First-principles data

Calculations on PuBrF<sub>2</sub> (space group No. 63) with r²SCAN shifted to the HSE06 gap yield an index of refraction along a at a wavelength of 589 nm of 1.82, an index of refraction for b-polarized light (589 nm) of 1.97 and a refractive index along the c axis at 589 nm of 1.74.
With r²SCAN+rVV10 with HSE06 band edges, we obtain for 1L-MoSSe/1L-GeH (remark: this method failed a lab check: barrier for holes) a valence band discontinuity ΔE<sub>v</sub> (positive if higher in GeH) of 0.474 eV.
Calculations on CuPt-type PdAg with DFT (PBEsol) yield a phonon-induced electrical resistivity parallel to the basal plane at 300 K of 3.046 μΩ·cm, a phonon-limited resistivity along the c axis at 300 K of 2.284 μΩ·cm, a total EPC strength λ of 0.130 and an electron mean free path at 300 K of 42.81 nm.
Calculations on SrLi<sub>4</sub>Ge<sub>3</sub> (space group No. 123) with MACE-MPA-0 (machine-learned potential) (remark: without LO-TO splitting) yield a highest phonon wavenumber at q = 0 (without LO–TO splitting) of 359 1/cm.
Calculations on Sc<sub>4</sub>CS (space group No. 74) with DFT (r2SCAN) yield a K<sub>0</sub> of 75 GPa.
With DFT (r2SCAN), we obtain for Cu<sub>2</sub>Zn<sub>3</sub> (space group No. 43) a Cu 3d partial density of states at the Fermi level per eV per Cu atom of 0.063 and a Zn 3d partial density of states at the Fermi level per eV per Zn atom of 0.006.
Calculations on La<sub>3</sub>CoZn (space group No. 12) with DFT (r2SCAN) yield a shear modulus of elasticity of 15 GPa and a Young's modulus (Y) of 40 GPa.
With r²SCAN+rVV10, we obtain for C<sub>8</sub>H<sub>16</sub>Au<sub>2</sub>N<sub>8</sub>Zn (space group No. 12) an elastic stiffness C44 of 2.1 GPa, an elastic stiffness C55 of 7.5 GPa, an elastic stiffness C66 of 1.9 GPa, an elastic stiffness C15 of 6.8 GPa, an elastic stiffness C25 of -4.7 GPa and an elastic stiffness C35 of -3.9 GPa.
With r²SCAN+U, we obtain for BaMnO3 (space group P63cm) a conduction-band density-of-states effective mass of 6.6 mₑ, a 300 K effective density of conduction-band states N<sub>C</sub> of 4.2e+20 cm^-3, an energy of the next same-spin conduction band above the lowest conduction band of 0.00 eV, a m<sub>h</sub> of 4.3 mₑ, a density-of-states mass m<sub>d</sub>* for holes of 4.7 mₑ and an effective DOS N<sub>v</sub> (T = 300 K) of 2.5e+20 cm^-3.
Calculations on UN2O4Br4 (space group P-1) with HSE06+D3(BJ) yield a theoretical direct band gap of 2.469 eV.
With DFT (r2SCAN), we obtain for Ca2AgGa3Al4 (space group P-4m2) a R(450 nm) of 61 %, a R(550 nm) of 58 %, a R(633 nm) of 52 % and a R(650 nm) of 52 %.
With DFT (r2SCAN), we obtain for Sc<sub>5</sub>Pd<sub>6</sub>Al (space group No. 71) a bare plasma frequency ω<sub>pl</sub> of 4.78 eV, a v<sub>F</sub>,rms of 5.19 ×10⁵ m/s, a ρ<sub>0λ</sub> product of 11.9 ×10⁻¹⁶ Ω m², a minimum plasma frequency of 4.22 eV, a plasma frequency along the direction where it is highest of 5.54 eV and a ρλ along the most favorable axis of 9.21 ×10⁻¹⁶ Ω m².
With DFT (r2SCAN), we obtain for Hf5MnZn4 (space group P4/mmm) a bare plasma frequency ω<sub>pl</sub> of 2.52 eV, a v<sub>F</sub>,rms of 3.72 ×10⁵ m/s, a ρ<sub>0λ</sub> product of 30.5 ×10⁻¹⁶ Ω m², a minimum plasma frequency of 1.28 eV, a plasma frequency along the direction where it is highest of 2.96 eV and a ρλ along the most favorable axis of 22.6 ×10⁻¹⁶ Ω m².
With DFT (r2SCAN), we obtain for Ni<sub>8</sub>GaSi<sub>2</sub> (space group No. 12) an elastic stiffness C46 of 14.1 GPa.
Calculations on the (001) facet of RbFeF<sub>4</sub> (space group No. 123) with r²SCAN+U yield a surface energy of 0.18 J m⁻².
With DFT (r2SCAN), we obtain for Ca<sub>3</sub>N<sub>2</sub> (space group No. 12) a ∂E<sub>g</sub>/∂p of 58.1 meV/GPa, a theoretical volume deformation potential of the band gap a<sub>V</sub> of -4.34 eV, a theoretical hydrostatic deformation potential of the lowest direct gap (dE/d ln V) of -4.70 eV and a bulk modulus (K) of 74.8 GPa.
Calculations on KCuO2 (space group Cmcm) with DFT (PBEsol) yield a lowest zone-center optical phonon frequency (negative if imaginary) of 90.68 1/cm, a lattice thermal conductivity (κ<sub>xx</sub> + κ<sub>yy</sub> + κ<sub>zz</sub>)/3 at 300 K of 5.086 W/(m K) and an average lattice thermal conductivity of the isotopically pure crystal at 300 K of 5.128 W/(m K).
With DFT (PBEsol), we obtain for GaAl2As2Sb (space group Pm) a directionally averaged hole effective mass (harmonic mean) of 0.165 mₑ, a Voigt–Reuss–Hill shear modulus of 36.55 GPa, a VRH Young's modulus of 92.26 GPa, a Hill-averaged Poisson ratio of 0.262 and a Vickers hardness predicted by an empirical model of 5.519 GPa.
With DFT (r2SCAN), we obtain for Rh3Zn (space group Cmmm) a mean Bader effective charge Q<sub>B</sub> of Rh of -0.18 e and a mean Bader effective charge Q<sub>B</sub> of Zn of 0.53 e.
With HSE06+D3, we obtain for SeBr<sub>3</sub> (space group No. 8) a volume of 34.2 Å³ per atom.
With r²SCAN+rVV10, we obtain for ZnIn<sub>2</sub>F<sub>4</sub> (space group No. 11) a heat of formation of -2.09 eV per atom.
Calculations on a missing bromine atom in PrOBr (space group No. 129) with DD-RSH-CAM (remark: 4f levels left out) yield an E(+/0) - E<sub>VBM</sub> of 4.93 eV, a donor ionization energy (+/0) of 1.49 eV, an acceptor ionization energy (0/-) of 5.45 eV and an E<sub>CBM</sub> - E(0/-) of 0.97 eV.
With DFT (r2SCAN), we obtain for YCu<sub>3</sub>Zn<sub>2</sub> (space group No. 65) an yttrium 4d occupation number per atom of 2.5, an Y 4d-band center vs. E<sub>F</sub> (occupied states) of -2.29 eV, a copper 3d occupation number per atom of 9.8, a Cu 3d-band center vs. E<sub>F</sub> (occupied states) of -3.22 eV, a zinc 3d occupation number per atom of 10 and a Zn 3d-band center vs. E<sub>F</sub> (occupied states) of -7.47 eV.
Calculations on cubic Li<sub>2</sub>Te(110) grown on tetragonal CuInSe<sub>2</sub>(110) with r²SCAN+rVV10 yield an interface separation energy of 0.40 J m⁻², a minimum interfacial distance of 2.66 Å and an interface dipole (ID) of -0.67 eV.